First-principles data

Calculations on Mn2GeI6 (space group C2/m, No. 12) with rVV10 yield a Voigt–Reuss–Hill shear modulus of 10.06 GPa, a Young's modulus (Voigt–Reuss–Hill average) of 25.94 GPa, a maximum site-projected spin moment of 4.521 μB and a Poisson's ratio from the Hill-averaged bulk and shear moduli of 0.289.
With DFT (r2SCAN), we obtain for BaCo2In9 (space group P6/mmm, No. 191) a CIELAB lightness of 82, a redness (a*) of 2, a color parameter b* of -3 and a colour coordinate C* (CIELAB) of 3.
Calculations on spinel cadmium indate with r2SCAN0 yield a lattice parameter along the a axis of 9.131 Å. Experiment gives it a = 9.167 Å (spinel).
With DFT (r2SCAN), we obtain for Nb5Fe3 (space group I4/mcm) a magnetic moment per atom of 0.16 μB per atom.
With r2SCAN+U, we obtain for Sr2UAmO6 (space group P21/c, No. 14) a spontaneous magnetization of 0.51 T.
Calculations on the inner-shell 2p electrons of Si atoms in B27 titanium monosilicide (reference: silicon, in space group 227) with DFT (r2SCAN) yield an EB referred to the Fermi level of 98.67 eV, a XPS chemical shift of -0.12 eV, an initial-state contribution to the core-level shift of 0.10 eV and a relaxation contribution to the binding energy shift of -0.22 eV.
Calculations on P-6m2 NbN(10-12) grown on Pm-3m Cu3Au(100) with r2SCAN+rVV10 yield a work of separation of 3.60 J m-2, a shortest interatomic distance across the interface of 2.55 Å and a contact potential difference of -0.530 eV.
Calculations on 2H-barium manganite (space group P63/mmc, No. 194) with hybrid DFT (HSE06) yield a computed Eg^dir of 3.92 eV.
With DFT (r2SCAN), we obtain for RbMg4Bi3 (space group P4/mmm, No. 123) a bulk modulus of 22 GPa.
Calculations on VW2MnB4 (space group Pmm2, No. 25) with DFT (r2SCAN) yield a B 2p orbital occupancy per atom of 2.6 and a normalized first moment of the occupied B 2p projected density of states about EF of -5.49 eV.
Calculations on interstitial Al in amorphous Y2O3 (mean over sites) with hybrid DFT (HSE06) (remark: this method failed its lab check; a learned potential made the glass) yield a U_eff (q = +2) of -0.89 eV.
With r2SCAN+rVV10, we obtain for C8H12N6NiO6 (space group P21/c, No. 14) a C44 of 9.0 GPa, a C55 of 5.4 GPa, a C66 of 26.6 GPa, a C15 of 1.0 GPa, a C25 of 12.3 GPa and a C35 of 4.8 GPa.